DFT results

[LDA] (001)-oriented Zr2CuSi4 surface (space group Cmcm), 5.5 Å thick film: work function Φ = 4.59 eV
[r2SCAN] (150)-oriented Hf2ZnC surface (space group Cmcm): work function Φ = 3.88 eV
[r2SCAN] (013)-oriented TaAl2 surface (space group Pnma): work function Φ = 4.55 eV
[r2SCAN] TiFePt2 (space group I4/mmm), (100) surface, 3.8 Å film (remark: doubtful): work function Φ = 4.70 eV
[PBEsol] TiAl (space group I41/amd), (001) surface, 6.6 Å film: work function Φ = 4.23 eV
[r2SCAN] CaCu2Ge2 (space group I4/mmm), (112) surface: work function Φ = 4.32 eV
[r²SCAN+rVV10] (100)-oriented fcc In surface: work function Φ = 4.05 eV; vs measured: In (I4/mmm): work function 4.09 eV (polycrystal, photoelectric effect)
[r2SCAN] (10-14)-oriented Mn2Ni3In surface (space group P-3m1): work function Φ = 4.55 eV
[r2SCAN] (001)-oriented Mn2Rh surface (space group I4/mmm): work function Φ = 3.68 eV
[r2SCAN] Mg6Pd (space group Cmcm), (001) surface, ending in Mg2Pd over Mg: work function Φ = 3.77 eV
[r²SCAN+D4] Li4F3 (space group R-3m), (01-18) surface: work function Φ = 2.06 eV
[rVV10] Ni2PTe2 (space group P63/mmc), 2D form, 2-layer slab (remark: doubtful): work function Φ = 4.58 eV
[r2SCAN] (010)-oriented Y2Rh2Zn surface (space group Immm), 5.8 Å thick film: work function Φ = 3.49 eV
[HSE06] (11-20)-oriented InGa4Bi surface (space group P6/mmm), 11.8 Å thick film: work function Φ = 4.16 eV
[r2SCAN] (112)-oriented TmYPd surface (space group Pnma): work function Φ = 3.37 eV
[r2SCAN] (010)-oriented GdTiO3 surface (space group Pnma), O-terminated, with Ti beneath: work function Φ = 2.76 eV
[r2SCAN] (110)-oriented fluorite-type AuIn2 surface, AuIn2-terminated, with AuIn2 beneath: work function Φ = 4.34 eV
[r2SCAN] (0001)-oriented LiPd2Ga surface (space group P63/mmc): work function Φ = 3.00 eV
[r2SCAN] Zr2NbSi2 (space group P4/mbm), (221) surface: work function Φ = 3.97 eV
[r²SCAN+rVV10] (041)-oriented NbSe5 surface (space group Cmcm), Se-terminated, with Se, Nb, 2 Se, Se and 2 Se beneath: work function Φ = 4.37 eV
[r2SCAN] (111)-oriented Ni2ZnGe surface (space group Fm-3m), terminated by a half layer of Ni, with Ge beneath: work function Φ = 4.64 eV
[HISS] (100)-oriented ScRu2P2 surface (space group I4/mmm), 6.0 Å thick film: work function Φ = 4.60 eV
[r2SCAN] (100)-oriented half-Heusler MnPtSb surface, terminated by a half layer of Pt, with MnSb beneath: work function Φ = 4.60 eV
[r2SCAN] (100)-oriented ordered SrAu2Ge1.5Si0.5 surface (space group P-4m2), SrAu2Ge2-terminated, with SrAu2GeSi beneath: work function Φ = 3.98 eV